Within r2SCAN meta-GGA, InAu₄Cu₄ [I4/m] is found to have an E_hull of 63 meV/atom, a cohesive energy of 3.56 eV atom⁻¹, a D(EF) of 0.22 per eV per atom, a γ_band of 4.68 mJ/(mol K²), a ρ_calc of 13.71 g/cm3 and a formation energy E_f calculated with spin–orbit coupling (SOC) of -0.047 eV atom⁻¹. Ag₂CuLa₃ [Cmmm] was studied in r2SCAN meta-GGA, where its E_hull equals 26 meV/atom, its cohesive energy equals 3.78 eV atom⁻¹, its D(EF) equals 0.72 per eV per atom, its γ_band equals 10.26 mJ/(mol K²) and its ρ_calc equals 7.27 g/cm3.